Computed values

Calculations on Ti5Si3 on Si(100), with segregated H with r2SCAN with HSE06 band edges (remark: this method failed its lab check) yield a ΦBn of 0.29 eV and a ΦBp of 0.82 eV.